ordered Bi2Se1.5STe0.5 (space group Cm, monoclinic) was studied in PET-OMat-S+D3(BJ) (machine-learned potential), where its cell volume equals 567.2 Å³, its number of atoms in the cell equals 20 and its volume per atom equals 28.36 Å³.
Within r2SCAN+U, iron orthotitanate (space group C2/m, monoclinic) is found to have a cell volume of 311.6 Å³ and a number of formula units Z of 4.
Within DFT-PBE, NbMoN2 (space group P-3m1) is found to have a cell volume (Z = 1) of 41.89 Å³.
Within MACE-MPA-0 (machine-learned potential), Ni5Ag2Sb (space group I4/mmm, tetragonal) is found to have a cell volume of 217.4 Å³ and a number of formula units Z of 2.
Within PET-OMAD-S (machine-learned potential), lithium thiophosphate (space group I-42m, tetragonal) is found to have a cell volume (Z = 2) of 305.6 Å³.
PtPd2In (space group P4/mmm) was studied in DFT (LDA), where its cell volume (Z = 1) equals 61.25 Å³.
Within MACE-MPA-0 (machine-learned potential), CaTi2Pb2 (space group P4/nmm, tetragonal) (remark: doubtful: it relaxed to a cell whose proportions differ from the given one's by over 8%) is found to have a cell volume (Z = 2) of 261.9 Å³.
ZnHf2O5 (space group Cmc21, orthorhombic) was studied in DFT (r2SCAN), where its cell volume (32 atoms) equals 353.6 Å³ and its volume per atom equals 11.05 Å³.
YRhPtZn (space group F-43m, cubic) was studied in hybrid DFT (HSE06), where its cell volume equals 273.0 Å³ and its number of atoms in the cell equals 16.
Within r2SCAN+D4, thiophosphoryl fluoride (space group P21/c, monoclinic) is found to have a cell volume of 366.2 Å³ and a number of formula units Z of 4.
KRbNaInF6 (space group F-43m, cubic) was studied in PBEsol+D3(BJ)-ATM, where its cell volume equals 624.7 Å³, its number of formula units Z equals 4 and its volume per atom equals 15.62 Å³.
cubic K2SnBr6 (space group Fm-3m) was studied in vdW-DF-cx, where its cell volume (Z = 4) equals 1175 Å³.
Within DFT-PBE, CaNi3 (space group R-3m, rhombohedral) is found to have a cell volume (hexagonal axes, Z = 9) of 527.0 Å³.
Within rigid-ion Morse (force field), SrCaZrTiO6 (space group P-42c, tetragonal) is found to have a cell volume of 254.3 Å³ and a number of formula units Z of 2.
Within DFT (r2SCAN), zinc-blende InP (space group F-43m) is found to have a cell volume of 205.8 Å³ and a number of formula units Z of 4.
Within MACE-MPA-0 (machine-learned potential), Li3POSe3 (space group Cm, monoclinic) is found to have a cell volume (16 atoms) of 318.1 Å³.
Within LAK, ZnGa2SnN4 (space group Pm, monoclinic) is found to have a cell volume (Z = 1) of 103.0 Å³.
Cd2InN (space group P63/mmc, hexagonal) was studied in DFT-PBEsol, where its cell volume (Z = 2) equals 148.0 Å³.
Within DFT (r2SCAN), SrMnNb2N4 (space group Cmcm, orthorhombic) is found to have a cell volume of 385.3 Å³ and a number of atoms in the cell of 32.
YPdAl (space group Pnma, orthorhombic) was studied in DFT (r2SCAN), where its cell volume (12 atoms) equals 237.7 Å³.
Within DFT (r2SCAN), Fe2Sb (space group I4/mmm, tetragonal) is found to have a cell volume (Z = 4) of 196.7 Å³ and a volume per atom of 16.39 Å³.
Within DFT (r2SCAN), Ni3Ge2 (space group Cmcm) is found to have a cell volume of 974.4 Å³ and a number of formula units Z of 16.
Within HSE12s+SOC, SrHg4Ge3 (space group P4/mmm) is found to have a cell volume (8 atoms) of 194.2 Å³.
spodumene (LiAlSi2O6) was studied in DFT (r2SCAN), where its cell volume equals 389.7 Å³ and its number of atoms in the cell equals 40.